Computed values

- ZrGe in P213: r2SCAN conventional cell volume 157.2 Å³, number of atoms in the cell 8